DFT results

Compound & Symmetry & Method & Remark & Result \\
\hline
trigonal CaMg2AsSb & P3m1 & DFT-r2SCAN & - & cell volume (Z = 1) 129.3 Å³ \\
rhombohedral V3MoO6 & R3 & DFT-HSE06 & - & unit cell volume (hexagonal axes) 312.0 Å³; number of atoms in the cell 30 \\
inverse Heusler Mn2CoAl & - & DFT-r2SCAN & doubtful & unit cell volume 207.4 Å³; number of formula units Z 4 \\
Li8NbO6 & P-1 & DFT-r2SCAN & - & unit cell volume (Z = 1) 129.6 Å³ \\
hexagonal NbMoSe4 & P-6m2 & optB88-vdW & - & cell volume V (6 atoms) 132.7 Å³; volume per atom 22.11 Å³ \\
orthorhombic Pd5AgAu6 & Cmmm & DFT-r2SCAN & - & unit cell volume 391.9 Å³; number of formula units Z 2 \\
tetragonal Ba2AgTl4Al3 & P-4m2 & DFT-r2SCAN & - & unit cell volume 275.5 Å³; number of atoms in the cell 10; volume per atom 27.55 Å³ \\
Cs2CdPb & Cmcm & SG4 & - & unit cell volume (16 atoms) 733.7 Å³ \\
hexagonal CoAg2Sn2 & P-6m2 & PET-OMat-S (machine-learned potential) & - & unit cell volume (Z = 1) 96.58 Å³; volume per atom 19.32 Å³ \\
hexagonal CaCuZn4 & P-6m2 & DFT-r2SCAN & - & cell volume (6 atoms) 99.30 Å³; volume per atom 16.55 Å³ \\
TaMo3Se8 & Pm & rVV10 & - & cell volume (12 atoms) 258.7 Å³ \\
tetragonal BeO (beryllium oxide) & I4/m & DFT-PBEsol & - & unit cell volume 128.2 Å³; number of atoms in the cell 16 \\